We ran the Bethe-Salpeter equation (on r2SCAN's bands) on M'-yttrium orthotantalate and found that its lowest singlet exciton binding energy from the Bethe–Salpeter equation is 1.305 eV, its offset above S_1 of the lowest singlet exciton that is not optically dark is 0.000 meV and its E(S_1) − E(T_1) is 125.8 meV. When Na2SnS2 [Pnma, no. 62] is calculated with the Bethe-Salpeter equation (on r2SCAN's bands), the lowest singlet exciton binding energy from the Bethe–Salpeter equation is 0.190 eV, the E(S_1) − E(T_1) is 61.5 meV, the offset above S_1 of the lowest singlet exciton that is not optically dark is 51 meV and the splitting between the lowest singlet and the lowest bright exciton is 51 meV.